Crystal	Space group	Method	Result
Na₄OBrI	I4mm	MACE-MPA-0 (machine-learned potential)	unit cell volume (14 atoms) 339.5 Å³
Zn2Sn2Sb3As	C2	r²SCAN+rVV10	unit cell volume 471.0 Å³; number of formula units Z 2
PbSnSSe	Amm2	rev-vdW-DF2	conventional cell volume 212.2 Å³; number of formula units Z 2
CoPdSi	P4/nmm	PET-OMat-S (machine-learned potential)	unit-cell volume (Z = 2) 77.30 Å³
ZrPtAl	P6̄2m	r²SCAN	unit cell volume 159.6 Å³; number of atoms in the cell 9
HfW₄O₁₂	I4/mmm	r²SCAN+U	volume of the conventional unit cell 430.8 Å³; number of atoms in the cell 34
Na₂RuTeO₆	R3	r²SCAN	cell volume V (hexagonal axes, Z = 3) 378.6 Å³; volume per atom 12.62 Å³
Ti₂AlC MAX phase	P6₃/mmc	PBEsol	volume of the conventional unit cell (8 atoms) 109.0 Å³